Calculated properties

Formula & Symmetry & Case & Functional & Remark & S (600 K, doping 1e+18 cm⁻³) [μV K⁻¹] & S (600 K, doping 1e+19 cm⁻³) [μV K⁻¹] & S (600 K, doping 1e+20 cm⁻³) [μV K⁻¹] & S (600 K, doping 1e+21 cm⁻³) [μV K⁻¹] \\
\hline
triclinic ordered Hf$_{0.25}$Zr$_{0.75}$O$_{2}$ & #1 & valence-band holes & r²SCAN with spin–orbit coupling & - & 759 & 561 & 366 & 193 \\
orthorhombic Ba-Pb compound Ba$_{2}$Pb & #62 & n-type conduction & r²SCAN with spin–orbit coupling & The undoped crystal's own electrons and holes change the coefficient by 10 μV/K or more up to 10¹⁸ per cm³ at 300 K, up to 10¹⁹ at 600 K and up to 10²⁰ at 900 K, and the second set's often at heavier doping and lower temperature too. Those values hang on the gap, and on giving electrons and holes the same relaxation time. r2SCAN usually makes a gap too narrow & -82 & -175 & -122 & -64 \\
orthorhombic Ag$_{2}$SiTe$_{3}$ & #36 & n-type conduction & HSE06 with spin–orbit coupling & - & -590 & -397 & -226 & -84 \\
trigonal HgGeS & #156 & n-type conduction & r²SCAN with spin–orbit coupling & The undoped crystal's own electrons and holes change the coefficient by 10 μV/K or more up to 10¹⁹ per cm³ at 900 K, and the second set's often at heavier doping and lower temperature too. Those values hang on the gap, and on giving electrons and holes the same relaxation time. r2SCAN usually makes a gap too narrow. HSE06 gives these bands a gap of 0.94 eV & -520 & -327 & -147 & -55 \\